Simulation summary

Zn3MoN4 (Pmn21) by r2SCAN+rVV10 -> magnetic moment 0.00 μB per formula unit
RuPbO3Te (Amm2) by DFT-PBE (remark: another spin order may be lower) -> magnetic moment 0.92 μB per formula unit
LiAlCl4 (P21/c) by r2SCAN+rVV10 -> magnetic moment 0.00 μB per formula unit
SnLa3S6 (Cmc2_1) by r2SCAN+rVV10 -> magnetic moment 0.00 μB per formula unit
Th2AlAs (Cmcm) by DFT (r2SCAN) -> magnetic moment 0.00 μB per formula unit
CsNaMoO4 (Pc) by r2SCANh -> magnetic moment 0.00 μB per formula unit
SnHf2O6 (P2_1/c) by r2SCAN+rVV10 -> magnetic moment 0.00 μB per formula unit
Al5ZnBa2 (Cmcm) by DFT (r2SCAN) -> magnetic moment 0.43 μB per formula unit
MnLiSb (P4/nmm) by DFT (r2SCAN) -> magnetic moment 0.00 μB per formula unit
Ga2Pd8Ni (C2/m) by DFT (r2SCAN) -> magnetic moment 1.25 μB per formula unit
VNdO3 (P2_1/m) by r2SCAN+U (remark: 4f moments left out) -> magnetic moment 0.00 μB per formula unit
TiGaO3 (R3c) by hybrid DFT (HSE06) (remark: another spin order may be lower) -> magnetic moment 1.0 μB per formula unit
Ni3PtPd3Fe (P-4m2) by DFT-PBEsol (remark: another spin order may be lower) -> magnetic moment 5.97 μB per formula unit
AlMg2CuTe4 (I-4) by r2SCAN+rVV10 -> magnetic moment 0.00 μB per formula unit
Sn6Mn6Dy (P6/mmm) by DFT (r2SCAN) (remark: 4f moments left out; the magnetic order is undecided) -> magnetic moment 0.00 μB per formula unit
FeAl2O4 (Fd-3m) by PBE+D3 (remark: D3 may have made this false; in its own antiferromagnetic order) -> magnetic moment 0.00 μB per formula unit
Zr2CsO3N (P-1) by r2SCAN+rVV10 -> magnetic moment 0.00 μB per formula unit
SnCr2Ba3O9 (P6_3mc) by PBE+U (remark: another spin order may be lower) -> magnetic moment 4.00 μB per formula unit
PbTaSbO6 (P312) by DFT (r2SCAN) -> magnetic moment 0.00 μB per formula unit
EuCuO2 (R-3m) by DFT-PBE -> magnetic moment 6.0 μB per formula unit
Sn2Ba3SbO9 (P-3m1) by DFT (r2SCAN) -> magnetic moment 0.00 μB per formula unit
RuCrTe3 (P2/c) by r2SCAN+rVV10 (remark: the magnetic order is undecided) -> magnetic moment 3.0 μB per formula unit
LiF by DFT-PBE -> magnetic moment 0.00 μB per formula unit
Au4Ho (Pnma) by DFT-PBE (remark: 4f moments left out) -> magnetic moment 0.00 μB per formula unit